{"compound": "monoclinic La6Bi2PTe3", "space_group": "No. 12", "method": "r²SCAN+rVV10", "field gradient Vzz (Bi) [×10²¹ V/m²]": 4.05, "field gradient's asymmetry (Bi)": 0.19, "quadrupole coupling size (Bi) [MHz]": 41.3, "highest NQR line (Bi) [MHz]": 6.86, "field gradient Vzz (P) [×10²¹ V/m²]": -0.83, "field gradient's asymmetry (P)": 0.31}
{"compound": "monoclinic TiGe2O6", "space_group": "No. 15", "system": "evaluated at temperature T = 600 K", "method": "DFT (r2SCAN)", "lattice thermal conductivity within one 100 nm grain (a) [W/(m K)]": 1.5, "lattice thermal conductivity within one 100 nm grain (b) [W/(m K)]": 1.6, "lattice thermal conductivity within one 100 nm grain (c) [W/(m K)]": 2.3}